Calculated properties

With r²SCAN, we obtain for CaSc2O4 (Cmcm) a position of the strongest Raman peak of 361 cm⁻¹, a strongest Raman peak area as % of total spectral area of 21, a scattering efficiency of the strongest Raman-active phonon of 58 ×10⁻⁹ per cm per sr, a total Raman efficiency S$_{tot}$ of 280 ×10⁻⁹ per cm per sr and an average electronic permittivity ε$_{el}$ of 4.21.